DFT results

AlIn3 [I4/mmm] by DFT-LDA -> volume of the conventional unit cell 179.8 Å³, number of formula units Z 2
Sc5Cu2 [C2/c] by r2SCAN meta-GGA -> volume of the conventional unit cell (28 atoms) 577.9 Å³